Calculated properties

Calculations on the cubic La2O3 (110)/Ir (100) interface with r²SCAN+rVV10 (remark: this method missed its lab check) yield a static permittivity of the film's bulk crystal along the normal of 16.6 and an electronic permittivity of the film's bulk crystal along the normal of 4.03. With r²SCAN+rVV10, we obtain for the MgF2 (101)/Ir (111) interface (remark: this method missed its lab check) a static permittivity of the film's bulk crystal along the normal of 4.72 and an electronic permittivity of the film's bulk crystal along the normal of 1.98.